First-principles data

## TiNb<sub>2</sub>Sn [P4<sub>2</sub>/mmc]
PET-OMat-S (machine-learned potential) results
remark: doubtful: the cell is unstable against strain in DFT
bulk modulus B: 136 GPa

## Mn<sub>3</sub>Pt<sub>7</sub> [C2/m]
r2SCAN results
bulk modulus B: 211 GPa

## Sc<sub>3</sub>GaC [Pm-3m]
r2SCAN results
bulk modulus B: 108 GPa

## CaRh<sub>4</sub>In<sub>3</sub> [P4/mmm]
r2SCAN results
bulk modulus B: 140 GPa